DFT results

WMoCl6 [P312] was studied in r2SCAN+U+rVV10, where its density equals 4.23 g cm⁻³ and its E_compound − E_competing phases equals 2 meV/atom. Within vdW-DF-cx, LaOS [Cmce] is found to have a density of 5.45 g cm⁻³ and an E_compound − E_competing phases of -14 meV/atom. Fe3As [I-4] was studied in DFT (r2SCAN), where its density equals 7.66 g cm⁻³, its E_compound − E_competing phases equals 61 meV/atom, its E_coh equals 4.22 eV/atom and its density of states at the Fermi level equals 0.47 per eV per atom. Hg2Mo2O7 [P-1] was studied in DFT (r2SCAN), where its density equals 5.91 g cm⁻³, its E_compound − E_competing phases equals 63 meV/atom and its E_coh equals 4.49 eV/atom. Gd2MgCu2 [P4/mbm] was studied in DFT-PBE, where its density equals 6.94 g cm⁻³, its E_compound − E_competing phases equals -16 meV/atom, its E_coh equals 3.42 eV/atom and its density of states at the Fermi level equals 0.95 per eV per atom. Ag2PdBr6 [C2] was studied in DFT (r2SCAN), where its density equals 5.28 g cm⁻³ and its E_coh equals 2.36 eV/atom. Within DFT-PBE, Ir2BeB2 [I4/mmm] is found to have a density of 13.69 g cm⁻³, an E_compound − E_competing phases of -121 meV/atom, an E_coh of 6.61 eV/atom and a density of states at the Fermi level of 0.16 per eV per atom. Within r2SCAN+rVV10, Hf3Zr2FeSb3 [P-62m] is found to have a density of 10.38 g cm⁻³, an E_coh of 5.63 eV/atom and a density of states at the Fermi level of 0.479 per eV per atom.